{"compound": "AlTaMoO6", "space_group": "P21/c", "method": "r2SCAN+rVV10", "unit cell volume (Z = 4) [Å³]": 377.3, "volume per atom [Å³]": 10.48}
{"compound": "ZrMoC2 (zirconium molybdenum carbide)", "space_group": "R-3m", "method": "DFT-PBE", "cell volume V (hexagonal axes, 12 atoms) [Å³]": 138.6}
{"compound": "BaIn", "space_group": "Cmcm", "method": "PET-OMat-S (machine-learned potential)", "remark": "doubtful: it relaxed to a cell whose proportions differ from the given one's by over 8%", "unit cell volume [Å³]": 334.9, "number of formula units Z": 4, "volume per atom [Å³]": 41.87}
{"compound": "SbNi6PO12", "space_group": "F-43m", "method": "PBE+U", "conventional cell volume (80 atoms) [Å³]": 835.2}